formula; space group; method; transport spin polarisation [%]
SrCoN; Pnma; DFT (r2SCAN); -12
rhombohedral potassium lithium nickel bromide (K2LiNiBr6); R-3m, rhombohedral; r2SCAN+U+rVV10; 15
monoclinic lithium copper manganese chloride (LiCu2MnCl6); C2/c, monoclinic; r2SCAN+U; 100
LiTiVSe4; Cm; DFT (r2SCAN); 96
trigonal cesium rubidium nickel bromide (Cs2RbNiBr6); P-3m1, trigonal; r2SCAN+U+rVV10; 100